Computed values

* HfCu2Ba2S5 in C2/m: r2SCAN with spin–orbit coupling (remark: The undoped crystal's own electrons and holes change the coefficient by 10 μV/K or more up to 10¹⁹ per cm³ at 600 K and up to 10²⁰ at 900 K, and the second set's often at heavier doping and lower temperature too. Those values, of which some even have their sign reversed, hang on the gap, and on giving electrons and holes the same relaxation time. r2SCAN usually makes a gap too narrow. HSE06 gives these bands a gap of 1.07 eV) undoped Seebeck coefficient (third, 300 K) 229 μV/K, undoped Seebeck coefficient (third, 600 K) 162 μV/K, undoped Seebeck coefficient (third, 900 K) 130 μV/K
* GaRhRuCr in F-43m: DFT (r2SCAN) mean Bader charge (Cr) 0.97 e, mean Bader charge (Ru) -0.64 e, mean Bader charge (Rh) -0.80 e, mean Bader charge (Ga) 0.47 e
* Al2Au2AgLa in P-3m1: DFT (r2SCAN) absorption of a small sphere in water (400 to 700 nm) 21 μm²/μm³, absorption of a small sphere in water (700 to 1350 nm) 5.0 μm²/μm³
* MgCoSb in F-43m: MS1 density of states within about 0.2 eV of the Fermi level 0.840 states/eV per atom, mean Fermi velocity 4.744 10⁵ m/s